NaF2H in R-3m, No. 166 by PBEsol → m_e* 0.62 mₑ
Sr2CuAs2O8 in C2/m, No. 12 by r²SCAN+U → bulk modulus B_0 119 GPa